At the r2SCAN+rVV10 level, Ba2S3 in I41md shows an excess energy of the non-polar reference phase over the polar crystal of 192 meV atom⁻¹.